Computed values

Q: What does r2SCAN give for AgScSe<sub>2</sub> (space group P3m1, trigonal) (on the lattice of AgAlSe2)?
A: The calculated smallest direct gap is 1.152 eV.

Q: What does r2SCAN give for Ti (space group P6/mmm, hexagonal)?
A: The density of states within about 0.4 eV of the Fermi level is 1.023 states/eV per atom.

Task: estimate the r2SCAN with HSE06 band edges result for Se vacancy in MgZn3Se4 (space group P-43m).
Answer: zero phonon line (electron capture at charge +1) 1.43 eV, relaxation energy (electron capture at charge +1) 1.27 eV, mean phonon energy (electron capture at charge +1) 13 meV, lower bound on the Huang Rhys factor (electron capture at charge +1) 98.3 and classical barrier to nonradiative capture (electron capture at charge +1) 0.00 eV

Q: What does r2SCAN+rVV10 give for Ga<sub>30</sub>Se<sub>70</sub> glass (at.%) (remark: a learned potential made the glass; its conductivities tend to be high)?
A: The Cahill-Pohl minimum thermal conductivity at 300 K is 0.33 W/(m K), the Cahill-Pohl minimum thermal conductivity at high temperature is 0.34 W/(m K), the longitudinal speed of sound is 2.63 km/s and the transverse speed of sound is 1.46 km/s.

Task: estimate the r2SCAN result for Ba<sub>3</sub>SrIr<sub>2</sub>O<sub>9</sub> (space group C2/c, monoclinic).
Answer: energy above hull 13 meV/atom, cohesive energy 5.32 eV/atom, density 7.38 g/cm³ and formation energy with spin-orbit coupling -2.145 eV/atom

Task: estimate the HSE06 + spin-orbit coupling result for holes in ZnIn2Te4 (space group P-42m).
Answer: Seebeck coefficient at 600 K (doping 1e+18 per cm³) 532 μV/K, Seebeck coefficient at 600 K (doping 1e+19 per cm³) 342 μV/K, Seebeck coefficient at 600 K (doping 1e+20 per cm³) 188 μV/K and Seebeck coefficient at 600 K (doping 1e+21 per cm³) 78 μV/K

Task: estimate the r2SCAN result for BiTi8O7 (space group Cmmm).
Answer: bulk modulus 165 GPa

Q: What does HISS give for MgPt<sub>5</sub> (space group Cmmm, orthorhombic)?
A: The calculated band gap is 0.00 eV.

Q: What does MACE-MPA-0 (machine-learned potential) give for CsTlMg<sub>2</sub>Sb<sub>2</sub> (space group P-3m1, trigonal)?
A: The lowest optical phonon at the zone centre (negative if imaginary) is 36.00 cm⁻¹.

Task: estimate the r2SCAN result for Ti<sub>4</sub>AlC<sub>3</sub> (space group P6<sub>3</sub>/mmc, hexagonal).
Answer: calculated band gap 0.00 eV

Task: estimate the non-SCC DFTB (tight binding) result for SiO2 (space group P6222).
Answer: energy relative to the I41/amd structure -5.49 meV/atom

Q: What does PBEsol give for MnBeSe2 (space group P-4m2) (spins 120° spiral)?
A: The net magnetic moment is 0.00 μB per atom.